First-principles data

Within r2SCAN, Pt$_{2}$MnSr$_{2}$ (Immm, No. 71) is found to have a nearest-neighbour Mn–Pt distance of 2.64 Å and a nearest-neighbour Sr–Pt distance of 3.21 Å.

GaNiCu$_{2}$S$_{4}$ (I$\bar{4}$2m, No. 121) was studied in r2SCAN, where its nearest-neighbour Ni–S distance equals 2.23 Å, its nearest-neighbour Cu–S distance equals 2.27 Å and its nearest-neighbour Ga–S distance equals 2.29 Å.

KCuAsO4 (I-4) was studied in r²SCAN+U, where its nearest-neighbour As–O distance equals 1.69 Å, its nearest-neighbour Cu–O distance equals 1.94 Å and its nearest-neighbour K–O distance equals 2.65 Å.

Within r²SCAN+rVV10, PaCe$_{2}$K$_{3}$Se$_{6}$ (C2/m, No. 12) is found to have a nearest-neighbour Pa–Se distance of 2.93 Å, a nearest-neighbour Ce–Se distance of 3.01 Å and a nearest-neighbour K–Se distance of 3.27 Å.

C$_{16}$H$_{28}$CuN$_{4}$O$_{14}$ (P$\bar{1}$, No. 2) was studied in r²SCAN+rVV10, where its nearest-neighbour H–O distance equals 0.97 Å, its nearest-neighbour N–H distance equals 1.04 Å, its nearest-neighbour H–C distance equals 1.08 Å, its nearest-neighbour C–O distance equals 1.25 Å, its nearest-neighbour N–C distance equals 1.34 Å and its closest C–C contact distance equals 1.39 Å.

Within r2SCAN, HfCu2Si2 (I4/mmm) is found to have a closest Si–Si contact distance of 2.26 Å, a nearest-neighbour Cu–Si distance of 2.33 Å and a nearest-neighbour Hf–Si distance of 2.86 Å.

Mg$_{7}$Sr$_{2}$ (R$\bar{3}$m, No. 166) was studied in r2SCAN, where its closest Mg–Mg contact distance equals 3.08 Å and its nearest-neighbour Sr–Mg distance equals 3.65 Å.

PuLaTl$_{2}$S$_{4}$ (P2/m, No. 10) was studied in r²SCAN+rVV10, where its nearest-neighbour Pu–S distance equals 2.81 Å, its nearest-neighbour La–S distance equals 2.88 Å and its nearest-neighbour Tl–S distance equals 3.21 Å.